First-principles data

Within r2SCAN, a (100)-oriented CsCl-type InLa surface (terminated by La over In and, on the other side, terminated by In over La) is found to have a mean surface energy of 1.11 J/m² and a mean tensile surface stress averaged over directions of 0.8 N/m. Within r2SCAN, a (101)-oriented tetragonal Pt2La3Si2N3 surface (I4/mmm) (terminated by La over N and La and, on the other side, terminated by Pt over Si) is found to have a mean surface energy of 1.27 J/m² and a mean tensile surface stress averaged over directions of 0.7 N/m. a (01-18)-oriented rhombohedral ordered Hg0.5Cd0.5S surface (R3m) (terminated by HgCdS2 over HgCdS2) was studied in r2SCAN+rVV10, where its mean surface energy equals 0.47 J/m² and its mean tensile surface stress averaged over directions equals 0.2 N/m. Within r2SCAN, the (100) surface plane of tetragonal MnSn2 intermetallic (I4/mcm) (terminated by 0.25 Sn (out of Sn) over Mn, Sn, Sn, Mn, Sn and Sn and, on the other side, terminated by 0.75 Sn (out of Sn) over Sn) is found to have a mean surface energy of 0.91 J/m² and a mean tensile surface stress averaged over directions of 0.0 N/m. The (001) surface of Y6MgIn5 (Cmmm) (ending in 3 Y over 3 In and, on the other side, ending in MgIn2 over 3 Y) was studied in r2SCAN, where its mean surface energy equals 1.20 J/m² and its mean tensile surface stress averaged over directions equals 1.1 N/m. Within r2SCAN, a (110)-oriented monoclinic gadolinium yttrium oxide GdY15O24 surface (C2) (terminated by YO3 over 2 Y and, on the other side, terminated by YO2 over Y2O2, YO2 and Y) is found to have a mean surface energy of 1.34 J/m², a filled surface states above valence top of 0.28 eV, an empty surface states below conduction bottom of 0.70 eV and a mean tensile surface stress averaged over directions of 0.3 N/m. Within r2SCAN, the (001) surface plane of tetragonal SmAu2Al2 intermetallic (P4/nmm) (terminated by Au over 2 Al and, on the other side, terminated by Sm over Al) is found to have a mean surface energy of 1.55 J/m² and a mean tensile surface stress averaged over directions of 0.1 N/m. a (111)-oriented perovskite-type Rh3PrB surface (terminated by B over PrRh3 and, on the other side, terminated by PrRh3 over B) was studied in r2SCAN, where its mean surface energy equals 1.99 J/m² and its mean tensile surface stress averaged over directions equals 1.9 N/m. a (11-20)-oriented skutterudite Rh2Ge3Se3 surface (terminated by Se over Ge2Se2 and, on the other side, terminated by Ge over Ge2Se2) was studied in r2SCAN, where its mean surface energy equals 1.14 J/m² and its mean tensile surface stress averaged over directions equals 0.4 N/m. Within r2SCAN+rVV10, a (101)-oriented tetragonal terbium zirconium antimonide TbZrSb surface (I4/mmm) (terminated by Sb over Zr and, on the other side, terminated by Tb over Zr) is found to have a mean surface energy of 1.66 J/m² and a mean tensile surface stress averaged over directions of 1.7 N/m. a (01-1)-oriented triclinic cobalt nickel silicide CoNi7Si8 surface (P-1) (terminated by Ni over Si, Si and Ni and, on the other side, terminated by Si over Ni, Ni, Si, Ni, Si, Si and Co) was studied in r2SCAN, where its mean surface energy equals 2.05 J/m² and its mean tensile surface stress averaged over directions equals 2.1 N/m. The (111) surface plane of cubic YMgNi4 intermetallic (F-43m) (terminated by a half layer of Ni over Y and, on the other side, terminated by a half layer of Ni over Mg) was studied in r2SCAN, where its mean surface energy equals 1.92 J/m² and its mean tensile surface stress averaged over directions equals 2.5 N/m.